First-principles data

- As<sub>2</sub>Ba<sub>2</sub>Mg (Cmc2<sub>1</sub>), V<sub>Mg</sub>, in the growth that favours it most: r²SCAN+rVV10 with HSE06 band edges ΔH<sub>f</sub> (E<sub>F</sub> = E<sub>VBM</sub> + E<sub>g</sub>/2) 1.20 eV
- Ga<sub>2</sub>O<sub>9</sub>Y<sub>4</sub> (P2<sub>1</sub>/c), V<sub>O</sub>, site 4e at 0.32 0.73 0.39, in the growth that favours it most: r²SCAN with HSE06 band edges (remark: further charges may be stable) ΔH<sub>f</sub> (E<sub>F</sub> = E<sub>VBM</sub> + E<sub>g</sub>/2) -0.29 eV
- Dy2OS2 (Pnma), Sm on Dy's site, site 4c at 0.04 0.25 0.21, in the growth that favours it most: r²SCAN with HSE06 band edges ΔH<sub>f</sub> (E<sub>F</sub> = E<sub>VBM</sub> + E<sub>g</sub>/2) 0.14 eV
- CdZn3S4 (P-43m), interstitial H, in the growth that favours it most: r²SCAN with HSE06 band edges ΔH<sub>f</sub> (E<sub>F</sub> = E<sub>VBM</sub> + E<sub>g</sub>/2) 1.71 eV
- Ca<sub>2</sub>Mg(PO<sub>4</sub>)<sub>2</sub>·2H<sub>2</sub>O (P-1), V<sub>O</sub>, site 2i at 0.07 0.95 0.28, in the growth that favours it most: r²SCAN with HSE06 band edges (remark: further charges may be stable) ΔH<sub>f</sub> (E<sub>F</sub> = E<sub>VBM</sub> + E<sub>g</sub>/2) 2.06 eV
- β-strontium orthosilicate, Fe<sub>Sr</sub>, site 4e at 0.31 0.16 0.08, in the growth that favours it most: r²SCAN with HSE06 band edges ΔH<sub>f</sub> (E<sub>F</sub> = E<sub>VBM</sub> + E<sub>g</sub>/2) 1.49 eV
- molybdenum disulphide (P6<sub>3</sub>/mmc), H<sub>i</sub>, in the growth that favours it most: r²SCAN+rVV10 with HSE06 band edges (remark: The perfect crystal gains by a distortion that a defect or a carrier set off in another calculation, so it is probably unstable at 0 K, and these numbers are for the undistorted form) ΔH<sub>f</sub> (E<sub>F</sub> = E<sub>VBM</sub> + E<sub>g</sub>/2) 1.82 eV
- Pa3Rh3Sb4 (I-43d), Rh vacancy, in the growth that favours it most: r²SCAN with HSE06 band edges (remark: further charges may be stable) ΔH<sub>f</sub> (E<sub>F</sub> = E<sub>VBM</sub> + E<sub>g</sub>/2) 0.27 eV
- B<sub>6</sub>Ba<sub>6</sub>O<sub>18</sub>SrZr (R-3), F<sub>O</sub>, site 18f at 0.04 0.87 0.16, in the growth that favours it most: r²SCAN with HSE06 band edges (remark: further charges may be stable) ΔH<sub>f</sub> (E<sub>F</sub> = E<sub>VBM</sub> + E<sub>g</sub>/2) 0.50 eV
- Sr2AlGeP (P21/m), interstitial H, in the growth that favours it most: r²SCAN+rVV10 with HSE06 band edges ΔH<sub>f</sub> (E<sub>F</sub> = E<sub>VBM</sub> + E<sub>g</sub>/2) 0.71 eV
- spinel MgSe<sub>4</sub>Y<sub>2</sub>, Al<sub>Mg</sub>, in the growth that favours it most: r²SCAN+rVV10 with HSE06 band edges ΔH<sub>f</sub> (E<sub>F</sub> = E<sub>VBM</sub> + E<sub>g</sub>/2) -0.32 eV
- cubic potassium cesium antimonide, Ba<sub>Cs</sub>, in the growth that favours it most: r²SCAN+rVV10 with HSE06 band edges (remark: further charges may be stable) ΔH<sub>f</sub> (E<sub>F</sub> = E<sub>VBM</sub> + E<sub>g</sub>/2) 0.78 eV
- CaGe2O5 (Pbam), interstitial O, in the growth that favours it most: r²SCAN with HSE06 band edges (remark: further charges may be stable) ΔH<sub>f</sub> (E<sub>F</sub> = E<sub>VBM</sub> + E<sub>g</sub>/2) 3.33 eV
- IrAs3 (Im-3), N on As's site, in the growth that favours it most: r²SCAN with HSE06 band edges (remark: further charges may be stable) ΔH<sub>f</sub> (E<sub>F</sub> = E<sub>VBM</sub> + E<sub>g</sub>/2) 3.58 eV
- C<sub>6</sub>H<sub>6</sub>NNaO<sub>3</sub>S (P2<sub>1</sub>/c), V<sub>C</sub>, site 4e at 0.42 0.5 0.81, in equilibrium with the phases into which the crystal would decompose: r²SCAN+rVV10 with HSE06 band edges (remark: further charges may be stable) ΔH<sub>f</sub> (E<sub>F</sub> = E<sub>VBM</sub> + E<sub>g</sub>/2) 0.75 eV
- AlGa<sub>3</sub>N<sub>4</sub> (Pm), O<sub>N</sub>, site 1b at 0.87 0.5 0.16, in the growth that favours it most: r²SCAN with HSE06 band edges ΔH<sub>f</sub> (E<sub>F</sub> = E<sub>VBM</sub> + E<sub>g</sub>/2) 0.35 eV
- zinc-blende GaAs (F-43m), N on As's site, in the growth that favours it most: r²SCAN with HSE06 band edges ΔH<sub>f</sub> (E<sub>F</sub> = E<sub>VBM</sub> + E<sub>g</sub>/2) 1.68 eV
- TlAlSiO4 (Pnma), P on Si's site, in the growth that favours it most: r²SCAN with HSE06 band edges ΔH<sub>f</sub> (E<sub>F</sub> = E<sub>VBM</sub> + E<sub>g</sub>/2) -0.99 eV
- O<sub>2</sub>SSeSr<sub>2</sub>Zn<sub>2</sub> (P3m1), Pr<sub>Sr</sub>, site 1a at 0 0 0, in the growth that favours it most: r²SCAN with HSE06 band edges ΔH<sub>f</sub> (E<sub>F</sub> = E<sub>VBM</sub> + E<sub>g</sub>/2) -0.16 eV
- Al2BiSb (I-42d), Si on Al's site, in the growth that favours it most: r²SCAN+rVV10 with HSE06 band edges (remark: further charges may be stable) ΔH<sub>f</sub> (E<sub>F</sub> = E<sub>VBM</sub> + E<sub>g</sub>/2) 1.24 eV
- zircon-type hafnium orthosilicate, V<sub>Hf</sub>, in the growth that favours it most: r²SCAN with HSE06 band edges ΔH<sub>f</sub> (E<sub>F</sub> = E<sub>VBM</sub> + E<sub>g</sub>/2) 3.45 eV
- CdCu<sub>2</sub>GeSSe<sub>3</sub> (Cm), Ho<sub>Cd</sub>, in the growth that favours it most: r²SCAN with HSE06 band edges ΔH<sub>f</sub> (E<sub>F</sub> = E<sub>VBM</sub> + E<sub>g</sub>/2) 1.30 eV
- AlInMgTe<sub>4</sub> (I-4), Sn<sub>In</sub>, in the growth that favours it most: r²SCAN+rVV10 with HSE06 band edges ΔH<sub>f</sub> (E<sub>F</sub> = E<sub>VBM</sub> + E<sub>g</sub>/2) 0.62 eV
- beta-tin monoselenide (Cmcm), V<sub>Se</sub>, in the growth that favours it most: r²SCAN+rVV10 with HSE06 band edges (remark: further charges may be stable; By its imaginary polar vibration the perfect crystal would distort at 0 K, and these numbers are for the undistorted form) ΔH<sub>f</sub> (E<sub>F</sub> = E<sub>VBM</sub> + E<sub>g</sub>/2) 1.27 eV
- BeZnGe2As4 (I-42m), Al on Zn's site, in the growth that favours it most: r²SCAN with HSE06 band edges ΔH<sub>f</sub> (E<sub>F</sub> = E<sub>VBM</sub> + E<sub>g</sub>/2) 0.02 eV
- high-temperature germanium(IV) sulfide, Al<sub>Ge</sub>, site 4e at 0.17 0.69 0.78, in the growth that favours it most: r²SCAN+rVV10 with HSE06 band edges ΔH<sub>f</sub> (E<sub>F</sub> = E<sub>VBM</sub> + E<sub>g</sub>/2) 0.40 eV
- X2-Y2SiO5 (C2/c), N on O's site, site 8f at 0.09 0.5 0.14, in the growth that favours it most: r²SCAN with HSE06 band edges ΔH<sub>f</sub> (E<sub>F</sub> = E<sub>VBM</sub> + E<sub>g</sub>/2) 1.60 eV
- ZnSc2O4 (Fd-3m), Zn on Sc's site, in the growth that favours it most: r²SCAN with HSE06 band edges (remark: further charges may be stable) ΔH<sub>f</sub> (E<sub>F</sub> = E<sub>VBM</sub> + E<sub>g</sub>/2) 0.27 eV
- HgS<sub>2</sub>Zn (Pmn2<sub>1</sub>), S<sub>i</sub>, in the growth that favours it most: r²SCAN with HSE06 band edges ΔH<sub>f</sub> (E<sub>F</sub> = E<sub>VBM</sub> + E<sub>g</sub>/2) 1.66 eV
- ZnAl10O16 (R3m), Si on Al's site, site 3a at 0 0 0.31, in the growth that favours it most: r²SCAN with HSE06 band edges (remark: further charges may be stable) ΔH<sub>f</sub> (E<sub>F</sub> = E<sub>VBM</sub> + E<sub>g</sub>/2) 0.38 eV
- BiInTe2 (R3m), interstitial Te, in the growth that favours it most: r²SCAN+rVV10 with HSE06 band edges (remark: further charges may be stable; The perfect crystal gains by a distortion that a defect or a carrier set off in another calculation, so it is probably unstable at 0 K, and these numbers are for the undistorted form) ΔH<sub>f</sub> (E<sub>F</sub> = E<sub>VBM</sub> + E<sub>g</sub>/2) 0.61 eV
- O<sub>2</sub>ScSeY (P2<sub>1</sub>/m), Mg<sub>Y</sub>, in the growth that favours it most: r²SCAN with HSE06 band edges (remark: further charges may be stable) ΔH<sub>f</sub> (E<sub>F</sub> = E<sub>VBM</sub> + E<sub>g</sub>/2) 0.32 eV